When Ru₃MoSi₂ (P4/mmm) is calculated with DFT-LDA, the unit cell volume (Z = 1) is 76.86 Å³.

When ordered Cs₀.₅Rb₀.₅InBr₃ (Cm) is calculated with r²SCAN, the unit cell volume is 864.7 Å³ and the number of atoms in the cell is 20.

We ran GFN1-xTB (tight binding) on InAl3As4 (P-43m) and found that its unit cell volume is 180.8 Å³ and its number of formula units Z is 1.

We ran r²SCAN on LiMgMnTe3 (Cm) and found that its unit cell volume is 379.7 Å³ and its number of atoms in the cell is 12.

We ran DFT-LDA on NiTiSi₄ (R3̄m) and found that its unit cell volume (hexagonal axes) is 255.5 Å³ and its number of atoms in the cell is 18.

When ZnAu₂Ag₂ (C2/c) is calculated with r²SCAN, the unit cell volume is 334.6 Å³ and the number of atoms in the cell is 20.

We ran r²SCAN on Y2HfN3 (C2/m) and found that its unit cell volume is 161.0 Å³ and its number of atoms in the cell is 12.

When V₃Si₂O₈ (Cmce) is calculated with r²SCAN, the unit cell volume is 520.0 Å³ and the number of formula units Z is 4.

When Ir2PtCu (P4/mmm) is calculated with HSE, the unit cell volume is 55.15 Å³, the number of atoms in the cell is 4 and the volume per atom is 13.79 Å³.

We ran DFT-LDA on YNbSi (P4/nmm) and found that its unit cell volume is 118.4 Å³ and its number of formula units Z is 2.

We ran GGA-PBEsol on Ti₁₀Co₂N₅I₃ (P4̄m2) and found that its unit cell volume (40 atoms) is 665.6 Å³ and its volume per atom is 16.64 Å³.

We ran MACE-MPA-0 (machine-learned potential) on ordered Bi₂Sn₀.₅Si₀.₅O₅ (Cm) and found that its unit cell volume is 502.1 Å³ and its number of atoms in the cell is 32.

When ordered CdS₀.₅Te₀.₂₅Se₀.₂₅ (I4̄) is calculated with r²SCAN, the unit cell volume (16 atoms) is 456.3 Å³.

When BiSrNa (P6̄2m) is calculated with r²SCAN, the unit cell volume (Z = 3) is 302.0 Å³.

We ran r²SCAN on BiPtPd₂ (P4/mmm) and found that its unit cell volume is 69.52 Å³ and its number of formula units Z is 1.

When Ti₆Ba₂O₁₁N₂ (Cm) is calculated with r2SCANh, the unit cell volume is 535.9 Å³ and the number of formula units Z is 2.

We ran r2SCAN+D4 on ZnLi₂O₂ (P4₂/nmc) and found that its unit cell volume (10 atoms) is 95.00 Å³ and its volume per atom is 9.500 Å³.

We ran r2SCAN+rVV10 on Bi₂SmO₄Cl (P4/mmm) and found that its unit cell volume (8 atoms) is 135.4 Å³ and its volume per atom is 16.93 Å³.

We ran r²SCAN on Li2Mg2HfO5 (C2/m) and found that its unit cell volume (Z = 2) is 194.6 Å³.

We ran r²SCAN on K2PtS2 (Immm) and found that its unit cell volume (10 atoms) is 241.6 Å³.

We ran DFT-LDA on ordered InP₀.₅Sb₀.₅ (Cm) and found that its unit cell volume is 465.6 Å³ and its number of atoms in the cell is 16.

We ran GGA-PBEsol on HfCo2Si2 (I4/mmm) and found that its unit cell volume (10 atoms) is 129.6 Å³ and its volume per atom is 12.96 Å³.

We ran r²SCAN on half-Heusler BiAuYb and found that its unit cell volume is 324.8 Å³, its number of formula units Z is 4 and its volume per atom is 27.07 Å³.

We ran SevenNet-0+D3(BJ) (machine-learned potential) on Ga₅InTe₆ (Cm) and found that its unit cell volume (Z = 2) is 728.8 Å³.